Simulation summary

| formula | symmetry | system | method | remark | result |
|---|---|---|---|---|---|
| C10H18N2O7 | Pc | - | r2SCAN+rVV10 | - | elastic stiffness C11 43.6 GPa; elastic stiffness C12 12.3 GPa; elastic stiffness C13 14.8 GPa; elastic stiffness C22 41.6 GPa; elastic stiffness C23 13.6 GPa; elastic stiffness C33 37.9 GPa |
| FeCo2AlC | P4/mmm | (100) plane strained biaxially by -2% | HSE06 | doubtful: the reference from which the result counts may be unsound | frequency of the lowest Γ-point optical mode (negative values denote imaginary frequencies) 48.78 cm-1 |